Calculated properties

1. Zr5Ir3 (P63/mcm): r²SCAN isochoric heat capacity (50 K) 79.2 J/(mol K), isochoric heat capacity (100 K) 148.0 J/(mol K), isochoric heat capacity (200 K) 184.0 J/(mol K), isochoric heat capacity (298 K) 192.0 J/(mol K), isochoric heat capacity (600 K) 197.6 J/(mol K), isochoric heat capacity (1000 K) 199.2 J/(mol K)
2. rhombohedral KRuO3 (R-3), +4.5% (0001) biaxial strain, out-of-plane dimension fixed: PBEsol+DMFT electronic heat capacity coefficient γ 4.235 mJ/(mol K²)
3. Ba2HfIrO6 (Fm-3m): r²SCAN energy above hull 11 meV/atom, cohesive energy 6.21 eV/atom, states at Fermi level 0.36 per eV per atom, unenhanced Sommerfeld coefficient 8.6 mJ/(mol K²), density 9.00 g/cm³, formation energy with spin-orbit coupling -2.765 eV/atom
4. Ca2(PO4)Cl (Pbcm): r²SCAN isochoric heat capacity (50 K) 23.2 J/(mol K), isochoric heat capacity (100 K) 70.4 J/(mol K), isochoric heat capacity (200 K) 120.8 J/(mol K), isochoric heat capacity (298 K) 146.4 J/(mol K), isochoric heat capacity (600 K) 179.2 J/(mol K), isochoric heat capacity (1000 K) 191.2 J/(mol K)
5. doubly substituted Ni3Sn2 (Ni → Pt at 6 of 12 Ni sites, Sn → Bi at 2 of 8 Sn sites): r²SCAN (remark: it fails the test of stability) volume change on forming from the elements -12.80 %, heat of formation -0.3194 eV/atom, energy above competing phases 0.0900 eV/atom
6. monoclinic Hf2Nb2B3 (C2/m), (001) in-plane biaxial strain of -1%: PBEsol+DMFT electronic heat capacity coefficient γ 6.664 mJ/(mol K²)
7. monoclinic CaYP7O20 (C2/c): r²SCAN isochoric heat capacity (50 K) 90 J/(mol K), isochoric heat capacity (100 K) 194 J/(mol K), isochoric heat capacity (200 K) 351 J/(mol K), isochoric heat capacity (298 K) 452 J/(mol K), isochoric heat capacity (600 K) 609 J/(mol K), isochoric heat capacity (1000 K) 676 J/(mol K)
8. Ba2CuGaS4 (P21/m): r²SCAN isochoric heat capacity (50 K) 72.0 J/(mol K), isochoric heat capacity (100 K) 130.4 J/(mol K), isochoric heat capacity (200 K) 173.6 J/(mol K), isochoric heat capacity (298 K) 187.2 J/(mol K), isochoric heat capacity (600 K) 196.0 J/(mol K), isochoric heat capacity (1000 K) 198.4 J/(mol K)
9. triclinic Ti2Mo2C3 (P-1): PBEsol+DMFT electronic heat capacity coefficient γ 8.484 mJ/(mol K²)
10. orthorhombic ScNiRu (Imma): r²SCAN energy above hull 0.0 meV/atom, cohesive energy 5.44 eV/atom, states at Fermi level 0.81 per eV per atom, unenhanced Sommerfeld coefficient 5.76 mJ/(mol K²), density 7.66 g/cm³
11. tetragonal SrNi4Ge2 (I4/mcm): r²SCAN energy above hull 67 meV/atom, cohesive energy 4.35 eV/atom, states at Fermi level 0.59 per eV per atom, unenhanced Sommerfeld coefficient 9.66 mJ/(mol K²), density 7.53 g/cm³
12. trigonal BaGa2H2 (P-3m1): r²SCAN vibrational entropy (50 K) 16.5 J/(mol K), vibrational entropy (100 K) 48.0 J/(mol K), vibrational entropy (200 K) 93.5 J/(mol K), vibrational entropy (298 K) 125.0 J/(mol K), vibrational entropy (600 K) 192.0 J/(mol K), vibrational entropy (1000 K) 249.0 J/(mol K)